DFT results

MgGeSb2I4 (P3m1) / HSE06+D3 / magnetic moment: 0.00 μB/formula unit
CaCoAgGe2 (F222) / PBEsol (remark: another spin order may be lower) / magnetic moment: 1.03 μB/formula unit
Ba7SnV16O40(SeO3)8 (Pm) / r²SCAN / magnetic moment: 0.00 μB/formula unit
CoNi14In7 (Cm) / r²SCAN (remark: the magnetic order is undecided) / magnetic moment: 0.00 μB/formula unit
RbZn2NpBr8 (R-3) / r²SCAN+rVV10 / magnetic moment: 4.00 μB/formula unit
NbCoAs (Pnma) / r²SCAN / magnetic moment: 0.82 μB/formula unit
Mn4FeGa3 (P4/mmm) / r²SCAN / magnetic moment: 15.21 μB/formula unit
Np2Zr3Si4 (P63/mcm) / r²SCAN / magnetic moment: 0.00 μB/formula unit
SnFe3Ge2 (P6/mmm) / HSE06 (remark: other calculations of this phase find no net moment) / magnetic moment: 7.96 μB/formula unit
GdNiBi2 (P4/nmm) / PBEsol (remark: another spin order may be lower) / magnetic moment: 6.98 μB/formula unit
YAgAl (Imm2) / r²SCAN / magnetic moment: 0.00 μB/formula unit
Fe9Se8 (Fm-3m) / r²SCAN (remark: doubtful; another spin order may be lower) / magnetic moment: 19.93 μB/formula unit
Ni15Al4Sb (P4/mmm) / PBE / magnetic moment: 0.00 μB/formula unit
TlCoMn3O8 (P-3m1) / r²SCAN+rVV10 / magnetic moment: 0.00 μB/formula unit
Magnéli phase W10O29 / B3LYP / magnetic moment: 0.00 μB/formula unit
AlHfTe2 (P-3m1) / r²SCAN / magnetic moment: 0.00 μB/formula unit
CaZrP2 (R-3m) / r²SCAN / magnetic moment: 0.00 μB/formula unit
BaPd3Al2 (P6/mmm) / r²SCAN / magnetic moment: 0.00 μB/formula unit
MgIn2SnO6 (Pna21) / r²SCAN+rVV10 / magnetic moment: 0.00 μB/formula unit
Ni5Au3 (I4/mmm) / PBEsol (remark: another spin order may be lower) / magnetic moment: 2.59 μB/formula unit
Si23CSe48 (C2) / rev-vdW-DF2 / magnetic moment: 0.00 μB/formula unit
Sr3Fe2TiO8 (P4/mmm) / r²SCAN+U / magnetic moment: 0.00 μB/formula unit
Ag2NiTi2S6 (P-31m) / r²SCAN / magnetic moment: 0.00 μB/formula unit
NiVSe2 (P21/m) / r²SCAN / magnetic moment: 1.09 μB/formula unit